Simulation summary

Compound	Space group	Case	Method	Result
K3BiBr6	P21/c	-	r²SCAN+rVV10	energy above the convex hull 17 meV per atom; cohesive energy 2.96 eV atom⁻¹; density 3.80 g/cm3; formation enthalpy with spin-orbit coupling -1.497 eV atom⁻¹
GeTa(PO4)3	No. 161	-	HSE	clamped-ion dielectric permittivity ε(∞) 2.82; refractive index 1.68; Δn 0.029; below-gap reflectance 0.064; electronic polarisability 20.3 Å³ per formula unit
MgRuSi	No. 62	-	r²SCAN	plasma frequency 3.08 eV; vF,rms 3.85 ×10⁵ m/s; product of electrical resistivity ρ and carrier mean free path λ 21.7 ×10⁻¹⁶ Ω m²; smallest principal plasma frequency 2.95 eV; largest principal plasma frequency 3.22 eV; resistivity × MFP along the best axis 20.8 ×10⁻¹⁶ Ω m²
GaBiSe2Te	No. 156	biaxially strained by +0.8% in the (0001) plane	r²SCAN+D3(BJ)	ε⊥ (normal to the (0001) plane) -0.594 %